Computed values

Li(110) (Im-3m) deposited on Ti5Si3(10-10) (P6_3/mcm) was studied in r2SCAN+rVV10, where its W_sep equals 1.92 J/m2, its shortest interatomic distance across the interface equals 2.52 angstrom and its ΔΦ (film relative to the substrate) equals -1.34 eV.
Within r2SCAN with HSE06 band edges, a nitrogen atom occupying an oxygen lattice site in triclinic Mg2B2O5 (Wyck. 2i, x/a = 0.06, y/b = 0.86, z/c = 0.3) is found to have an ε(0/-1) − E_v of 2.79 eV and an E_c − ε(0/-1) of 4.39 eV.
Within r2SCAN shifted to the HSE06 gap, LiCdPS4 [I-4] is found to have a static refractive index n(0) of 2.12, an optical dielectric constant of 4.49, a RI at 589 nm of 2.19, a double refraction at long wavelengths of 0.070, a Δn(589 nm) of 0.072 and an Abbe number V_d of 21.
Within DFT (r2SCAN), the barium nickel ruthenium oxide Ba12NiRu3O28 [P1, No. 1] is found to have a density ρ of 5.89 g/cm³, a signed distance to the hull of all other phases (positive above) of 185 meV per atom and a cohesive energy E_c of 4.83 eV per atom.
Hf4C2SeS [P-6m2] was studied in DFT (r2SCAN), where its unscreened plasma frequency equals 3.20 eV, its √⟨v_F²⟩ equals 6.54 ×10⁵ m/s, its λ × ρ_0 equals 33.5 ×10⁻¹⁶ Ω m², its smallest intraband plasma frequency equals 2.52 eV, its ω_p,max equals 3.49 eV and its figure of merit ρλ along the optimal transport axis equals 28.1 ×10⁻¹⁶ Ω m².
Within hybrid DFT (HSE06), an antimony atom occupying a tantalum lattice site in TaPd intermetallic [P4/nmm, No. 129] (site fraction 1/16) is found to have an electronic DOS in a window of about ±0.4 eV centered on the Fermi energy of 0.363 states/eV per atom.
Within hybrid DFT (HSE06), the barium tin nitride Ba9Sn3N2 [P-3m1, No. 164] is found to have a theoretical energy gap of 0.00 eV.
Within r2SCAN+rVV10, Ba3As4P [Pnma] is found to have an electric field gradient V_zz at P of 4.78 ×10²¹ V/m² and a P-site field-gradient asymmetry parameter of 0.84.
MnPaPu2O8 [P-1] was studied in DFT (r2SCAN), where its net spin moment equals 1.00 Bohr magnetons per atom.
Within DFT (r2SCAN), BaIn2Si3O10 [P2_1/m, No. 11] (evaluated at temperature T = 600 K) is found to have an a-axis lattice thermal conductivity of a single 100 nm grain of 1.7 W/(m·K), an intragrain lattice thermal conductivity along b for a grain size of 100 nm of 1.7 W/(m·K) and a κ_L ∥ c (within one 100 nm grain) of 1.9 W/(m·K).
Lu2AsBi [P4/nmm, No. 129] was studied in r2SCAN+SOC, where its heat of formation equals -0.86 eV per atom.
the hafnium manganese antimonide HfMnSb2 [P-3m1, No. 164] was studied in DFT (r2SCAN), where its average atomic basin volume of hafnium from Bader analysis equals 16.1 Å³, its average atomic basin volume of manganese from Bader analysis equals 13.7 Å³ and its average atomic basin volume of antimony from Bader analysis equals 32.0 Å³.
Within DFT (r2SCAN), SrPo [Fm-3m, No. 225] is found to have a formation energy E_f of the most favorable swap defect between two different elements of 9.69 eV.
Within DFT (r2SCAN), the copper niobium vanadium oxide Cu2NbVO6 [R3, No. 146] (uniaxially strained by -1.5% along [0001]) is found to have a cell length a of 5.107 angstrom, a length of lattice vector c of 13.94 angstrom, a density ρ of 5.807 g/cm³, a mean nearest-neighbour distance of 1.890 angstrom, a shortest Cu–neighbor distance in the first coordination shell of 2.040 angstrom and a maximum distance from Cu to its first-shell neighbors of 2.279 angstrom.
the zinc indium aluminum selenide ZnInAlSe4 [I-4, No. 82] was studied in r2SCAN+rVV10 shifted to the HSE06 gap, where its static refractive index n(0) equals 2.50, its optical dielectric constant equals 6.25, its RI at 589 nm equals 2.69, its double refraction at long wavelengths equals 0.000, its Δn(589 nm) equals 0.013 and its photon energy at which the direct absorption coefficient reaches 1 μm⁻¹ equals 2.41 eV.
LaSF [P6_3/mmc, No. 194] was studied in r2SCAN shifted to the HSE06 gap, where its index of refraction at 589 nm for light polarized perpendicular to the c-axis equals 2.33 and its index of refraction along c at a wavelength of 589 nm equals 2.39. Measurements on LaSF (P4/nmm) find a refractive index of 2.06 (at 589 nm, middle principal value). Measurements on LaSF (tetragonal, PbFCl type, P4/nmm) find a refractive index of 2.06 (least principal value, immersion).